First-principles data

With r2SCAN+rVV10, we obtain for Bi4TaO16As3 (P-4, #81) a net spin moment of 0.00 μ_B/atom.

With r2SCAN+rVV10, we obtain for GeTe (Pnma) a net spin moment of 0.00 μ_B/atom.

With r2SCAN, we obtain for Pt3IrSr2As4 (P-4m2, #115) a net spin moment of 0.05 μ_B/atom.

Calculations on orthorhombic SiP2 (Pnma, #62) with r2SCAN+rVV10 yield a net spin moment of 0.00 μ_B/atom.

With r2SCAN+rVV10, we obtain for BaAu4Cd4 (P42/nmc) a net spin moment of 0.00 μ_B/atom.

Calculations on AuFe4Zr (F-43m, #216) with HISS yield a net spin moment of 1.76 μ_B/atom.

Calculations on AgF (P63/mmc) with r2SCAN yield a net spin moment of 0.00 μ_B/atom.

With r2SCAN, we obtain for PdPtNi6 (P-6m2) (1 + 1 superlattice) a net spin moment of 0.69 μ_B/atom.

With r2SCAN+rVV10, we obtain for C18H10Ca2CuO14 (P-1, #2) a net spin moment of 0.02 μ_B/atom.

With PBEsol, we obtain for Co3InN (Pm-3m) a net spin moment of 0.51 μ_B/atom.

Calculations on NpGdO4 (P4/mmm, #123) with r2SCAN yield a net spin moment of 1.50 μ_B/atom.

With HSE06, we obtain for CuNiCoTa (Pmmm, #47) (with the lattice vectors of TaRuNiCu) a net spin moment of 0.15 μ_B/atom.